First-principles data

When Ba3Sr3Zn2CdSn3 in Imm2, orthorhombic is calculated with r²SCAN+D3(BJ), the cell volume V is 811.8 Å³ and the number of formula units Z is 2.
We ran LDA on B6N5P in P-62m, hexagonal and found that its cell volume V (12 atoms) is 117.6 Å³.
We ran r2SCAN on beta″-MgAl3 and found that its cell volume V (Z = 1) is 68.80 Å³ and its volume per atom is 17.20 Å³.
When CaF2-type NiSi2 is calculated with LDA, the cell volume V is 154.1 Å³ and the number of atoms in the cell is 12.
When HfNiSi in F-43m is calculated with SevenNet-l3i5 (machine-learned potential), the cell volume V is 196.2 Å³, the number of atoms in the cell is 12 and the volume per atom is 16.35 Å³.
When α-BaAlF5 is calculated with r2SCAN, the cell volume V (28 atoms) is 375.2 Å³.
We ran rigid-ion Morse (force field) on MgZnO2 in P4/mmm, tetragonal and found that its cell volume V is 37.16 Å³ and its number of formula units Z is 1.
When Cs6OBr4 in R-3c, rhombohedral is calculated with r2SCAN, the cell volume V (hexagonal axes, 66 atoms) is 2879 Å³.
We ran PBE on NaCl-type ScP and found that its cell volume V is 150.2 Å³, its number of formula units Z is 4 and its volume per atom is 18.77 Å³.
When Hf4Mn in I4/m, tetragonal is calculated with r²SCAN+rVV10, the cell volume V (10 atoms) is 194.4 Å³.
When La4MgSi4 in Pnma, orthorhombic is calculated with r2SCAN, the cell volume V is 943.6 Å³ and the number of formula units Z is 4.
When Zr2Te3F2 in P2/m, monoclinic is calculated with r²SCAN+rVV10, the cell volume V is 752.1 Å³, the number of formula units Z is 4 and the volume per atom is 26.86 Å³.
We ran PET-OMat-S (machine-learned potential) on LiAuP2 in C2/m, monoclinic and found that its cell volume V (8 atoms) is 157.6 Å³ and its volume per atom is 19.70 Å³.
When α-La2S3 is calculated with LDA, the cell volume V (20 atoms) is 471.3 Å³.
We ran r2SCAN on Er2O2Se in P-3m1 (remark: doubtful: the cell isn't fully relaxed) and found that its cell volume V (Z = 1) is 84.70 Å³ and its volume per atom is 16.94 Å³.
We ran r2SCAN on BaRe2Si2 in I4/mmm and found that its cell volume V is 206.5 Å³ and its number of atoms in the cell is 10.
When MgGeZn2S2O2 in Pmm2, orthorhombic is calculated with PBEsol, the cell volume V (8 atoms) is 146.4 Å³.
When 3R-InSe is calculated with vdW-DF-cx, the cell volume V (hexagonal axes) is 353.9 Å³, the number of atoms in the cell is 12 and the volume per atom is 29.49 Å³.
We ran r2SCAN on ScReGe2 in Pbam, orthorhombic and found that its cell volume V is 796.3 Å³, its number of formula units Z is 12 and its volume per atom is 16.59 Å³.
We ran r2SCAN on V3C in P6322 and found that its cell volume V (Z = 2) is 93.44 Å³.
We ran r²SCAN+rVV10 on IrP2O5 in C2/m, monoclinic and found that its cell volume V (Z = 4) is 420.5 Å³.
We ran r2SCAN on AgTaCl7 in P-1, triclinic and found that its cell volume V is 521.3 Å³, its number of atoms in the cell is 18 and its volume per atom is 28.96 Å³.
We ran EAM (force field) on Ta3TiMo2 in P4/mmm and found that its cell volume V (6 atoms) is 102.4 Å³ and its volume per atom is 17.07 Å³.
When BiScO3 in R3c, rhombohedral is calculated with PBE, the cell volume V (hexagonal axes) is 422.6 Å³ and the number of atoms in the cell is 30.